{"formula": "NaZnHSe", "sg": "R-3m", "case": "at 300 K", "xc": "DFT-r2SCAN", "κL along a in a single 100 nm grain [W/m-K]": 1.9, "lattice thermal conductivity κL of an individual 100 nm crystallite along the b axis [W/m-K]": 1.9, "lattice thermal conductivity κL of an individual 100 nm crystallite along the c axis [W/m-K]": 0.77}
{"formula": "Ca7Mg2N6", "sg": "C2/m, No. 12", "case": "at 300 K", "xc": "DFT-r2SCAN", "κL along a in a single 100 nm grain [W/m-K]": 2.1, "lattice thermal conductivity κL of an individual 100 nm crystallite along the b axis [W/m-K]": 1.8, "lattice thermal conductivity κL of an individual 100 nm crystallite along the c axis [W/m-K]": 2.0}
{"formula": "Li2CaGeO4", "sg": "I-42m", "case": "at 600 K", "xc": "DFT-r2SCAN", "κL along a in a single 100 nm grain [W/m-K]": 3.7, "lattice thermal conductivity κL of an individual 100 nm crystallite along the b axis [W/m-K]": 3.7, "lattice thermal conductivity κL of an individual 100 nm crystallite along the c axis [W/m-K]": 2.4}
{"formula": "Sr2ZnBiAs", "sg": "Cmc2_1, No. 36", "case": "at 300 K", "xc": "r²SCAN+rVV10", "κL along a in a single 100 nm grain [W/m-K]": 1.6, "lattice thermal conductivity κL of an individual 100 nm crystallite along the b axis [W/m-K]": 0.66, "lattice thermal conductivity κL of an individual 100 nm crystallite along the c axis [W/m-K]": 0.89}
{"formula": "Sr6Te3SeS2", "sg": "C2/m, No. 12", "case": "at 300 K", "xc": "r²SCAN+rVV10", "κL along a in a single 100 nm grain [W/m-K]": 2.8, "lattice thermal conductivity κL of an individual 100 nm crystallite along the b axis [W/m-K]": 2.6, "lattice thermal conductivity κL of an individual 100 nm crystallite along the c axis [W/m-K]": 3.1}
{"formula": "platinum disulfide", "sg": "R-3m, No. 166", "case": "at 600 K", "xc": "r²SCAN+rVV10", "κL along a in a single 100 nm grain [W/m-K]": 30, "lattice thermal conductivity κL of an individual 100 nm crystallite along the b axis [W/m-K]": 30, "lattice thermal conductivity κL of an individual 100 nm crystallite along the c axis [W/m-K]": 0.70}
{"formula": "zinc diselenite", "sg": "Pbcn, No. 60", "case": "at 600 K", "xc": "DFT-r2SCAN", "κL along a in a single 100 nm grain [W/m-K]": 1.3, "lattice thermal conductivity κL of an individual 100 nm crystallite along the b axis [W/m-K]": 1.1, "lattice thermal conductivity κL of an individual 100 nm crystallite along the c axis [W/m-K]": 1.2}
{"formula": "CuPtWO6", "sg": "Pc", "case": "at 300 K", "xc": "DFT-r2SCAN", "κL along a in a single 100 nm grain [W/m-K]": 5.3, "lattice thermal conductivity κL of an individual 100 nm crystallite along the b axis [W/m-K]": 4.9, "lattice thermal conductivity κL of an individual 100 nm crystallite along the c axis [W/m-K]": 5.5}